Simulation summary

* Mg3Pt4Ti (space group P4/mmm): r2SCAN Ti-3d N(E_F) per eV per Ti atom 1.28, Pt-5d N(E_F) per eV per Pt atom 0.20
* Rb2SrZn3F12 (space group R-3m): r2SCAN Sr-4d N(E_F) per eV per Sr atom 0.007, Zn-3d N(E_F) per eV per Zn atom 0.41, F-2p N(E_F) per eV per F atom 0.24
* CuGa3Sc2 (space group Fmmm): r2SCAN Sc-3d N(E_F) per eV per Sc atom 1.17, Cu-3d N(E_F) per eV per Cu atom 0.18, Ga-4s N(E_F) per eV per Ga atom 0.018, Ga-4p N(E_F) per eV per Ga atom 0.28
* AlGe3La2Zn4 (space group P-4m2): r2SCAN La-5d N(E_F) per eV per La atom 0.49, La-4f N(E_F) per eV per La atom 0.11, Zn-3d N(E_F) per eV per Zn atom 0.008, Al-3p N(E_F) per eV per Al atom 0.27, Ge-4s N(E_F) per eV per Ge atom 0.047, Ge-4p N(E_F) per eV per Ge atom 0.12
* AsGaV6 (space group Pm-3): r2SCAN V-3d N(E_F) per eV per V atom 1.50, Ga-4s N(E_F) per eV per Ga atom 0.019, Ga-4p N(E_F) per eV per Ga atom 0.32, As-4s N(E_F) per eV per As atom 0.014, As-4p N(E_F) per eV per As atom 0.10
* HfS8Sc6 (space group Fm-3m): r2SCAN Sc-3d N(E_F) per eV per Sc atom 0.80, Hf-5d N(E_F) per eV per Hf atom 1.35, S-3p N(E_F) per eV per S atom 0.074
* K2Po5 (space group C2/m): r²SCAN+rVV10 Po-6p N(E_F) per eV per Po atom 0.13
* RhPt9Ga2 (space group P4/mmm): r2SCAN Rh-4d N(E_F) per eV per Rh atom 2.03, Pt-5d N(E_F) per eV per Pt atom 0.98, Ga-4s N(E_F) per eV per Ga atom 0.093, Ga-4p N(E_F) per eV per Ga atom 0.11
* Rh2Zn (space group Cm): r2SCAN Rh-4d N(E_F) per eV per Rh atom 1.13, Zn-3d N(E_F) per eV per Zn atom 0.018
* AcHI (space group R-3m): r²SCAN+rVV10 Ac-6d N(E_F) per eV per Ac atom 0.33, Ac-5f N(E_F) per eV per Ac atom 0.034, H-1s N(E_F) per eV per H atom 0.001, I-5p N(E_F) per eV per I atom 0.008
* CeFeH5 (space group Immm): r2SCAN Ce-5d N(E_F) per eV per Ce atom 0.050, Ce-4f N(E_F) per eV per Ce atom 2.48, Fe-3d N(E_F) per eV per Fe atom 0.34, H-1s N(E_F) per eV per H atom 0.008
* InRh3Zr2 (space group P-3m1): r2SCAN Zr-4d N(E_F) per eV per Zr atom 0.63, Rh-4d N(E_F) per eV per Rh atom 0.90, In-5s N(E_F) per eV per In atom 0.043, In-5p N(E_F) per eV per In atom 0.49
* Al2CaMgPd2 (space group P-3m1): r2SCAN Ca-3d N(E_F) per eV per Ca atom 0.34, Pd-4d N(E_F) per eV per Pd atom 0.18, Al-3p N(E_F) per eV per Al atom 0.64
* Ca2N (space group P-3m1): r²SCAN+rVV10 Ca-3d N(E_F) per eV per Ca atom 0.17, N-2p N(E_F) per eV per N atom 0.094
* As4Ni3RhY2 (space group P-4m2): r2SCAN Y-4d N(E_F) per eV per Y atom 0.31, Ni-3d N(E_F) per eV per Ni atom 0.46, Rh-4d N(E_F) per eV per Rh atom 1.00, As-4s N(E_F) per eV per As atom 0.026, As-4p N(E_F) per eV per As atom 0.22
* AlMnRu2 (space group Fm-3m): r2SCAN Ru-4d N(E_F) per eV per Ru atom 0.56, Mn-3d N(E_F) per eV per Mn atom 0.40, Al-3p N(E_F) per eV per Al atom 0.046
* Ga2Gd3 (space group I4/mcm): r2SCAN Gd-5d N(E_F) per eV per Gd atom 0.50, Gd-4f N(E_F) per eV per Gd atom 0.023, Ga-4s N(E_F) per eV per Ga atom 0.008, Ga-4p N(E_F) per eV per Ga atom 0.32
* Ca3In3Pt2 (space group P-62m): r2SCAN Ca-3d N(E_F) per eV per Ca atom 0.41, Pt-5d N(E_F) per eV per Pt atom 0.31, In-5s N(E_F) per eV per In atom 0.044, In-5p N(E_F) per eV per In atom 0.87
* PtSc2Se (space group Cmcm): r2SCAN Sc-3d N(E_F) per eV per Sc atom 0.94, Pt-5d N(E_F) per eV per Pt atom 0.16, Se-4p N(E_F) per eV per Se atom 0.080
* GeHfNi2 (space group Cmcm): r2SCAN Ni-3d N(E_F) per eV per Ni atom 0.57, Hf-5d N(E_F) per eV per Hf atom 0.58, Ge-4s N(E_F) per eV per Ge atom 0.015, Ge-4p N(E_F) per eV per Ge atom 0.41
* S7Sc3Y2 (space group C2/m): r2SCAN Y-4d N(E_F) per eV per Y atom 0.14, Sc-3d N(E_F) per eV per Sc atom 0.33, S-3p N(E_F) per eV per S atom 0.020
* Ge4La3Zn2 (space group C2/m): r2SCAN La-5d N(E_F) per eV per La atom 0.60, La-4f N(E_F) per eV per La atom 0.062, Zn-3d N(E_F) per eV per Zn atom 0.010, Ge-4s N(E_F) per eV per Ge atom 0.018, Ge-4p N(E_F) per eV per Ge atom 0.17
* AlGe4Ni3Y2 (space group P-4m2): r2SCAN Y-4d N(E_F) per eV per Y atom 0.36, Ni-3d N(E_F) per eV per Ni atom 0.40, Al-3p N(E_F) per eV per Al atom 0.11, Ge-4s N(E_F) per eV per Ge atom 0.046, Ge-4p N(E_F) per eV per Ge atom 0.24
* Ba2BiCa2NSb (space group I4mm): r²SCAN+rVV10 Ba-5d N(E_F) per eV per Ba atom 0.22, Ca-3d N(E_F) per eV per Ca atom 0.13, Bi-6s N(E_F) per eV per Bi atom 0.005, Bi-6p N(E_F) per eV per Bi atom 0.97, Sb-5s N(E_F) per eV per Sb atom 0.005, Sb-5p N(E_F) per eV per Sb atom 0.79
* B2Ir5MgSc2 (space group P4/mbm): r2SCAN Sc-3d N(E_F) per eV per Sc atom 0.45, Ir-5d N(E_F) per eV per Ir atom 0.24, B-2p N(E_F) per eV per B atom 0.13
* MgSc2Se3 (space group Immm): r2SCAN Sc-3d N(E_F) per eV per Sc atom 1.28, Se-4p N(E_F) per eV per Se atom 0.055
* La2Y3Pd2 (space group C2/m): r2SCAN La-5d N(E_F) per eV per La atom 1.18, La-4f N(E_F) per eV per La atom 0.10, Y-4d N(E_F) per eV per Y atom 0.82, Pd-4d N(E_F) per eV per Pd atom 0.10
* Ti2MnPt (space group Fm-3m): r2SCAN Ti-3d N(E_F) per eV per Ti atom 0.92, Mn-3d N(E_F) per eV per Mn atom 1.13, Pt-5d N(E_F) per eV per Pt atom 0.40
* Pd4Sb (space group Cmmm): r2SCAN Pd-4d N(E_F) per eV per Pd atom 0.33, Sb-5s N(E_F) per eV per Sb atom 0.11, Sb-5p N(E_F) per eV per Sb atom 0.41
* La2NiSn6 (space group Amm2): r2SCAN La-5d N(E_F) per eV per La atom 0.41, La-4f N(E_F) per eV per La atom 0.059, Ni-3d N(E_F) per eV per Ni atom 0.30, Sn-5s N(E_F) per eV per Sn atom 0.026, Sn-5p N(E_F) per eV per Sn atom 0.19
* Al2CaGa6 (space group Immm): r2SCAN Ca-3d N(E_F) per eV per Ca atom 0.22, Ga-4s N(E_F) per eV per Ga atom 0.063, Ga-4p N(E_F) per eV per Ga atom 0.22, Al-3p N(E_F) per eV per Al atom 0.12
* As4Ni2Sr3 (space group C2/m): r2SCAN Sr-4d N(E_F) per eV per Sr atom 0.19, Ni-3d N(E_F) per eV per Ni atom 0.75, As-4s N(E_F) per eV per As atom 0.018, As-4p N(E_F) per eV per As atom 0.38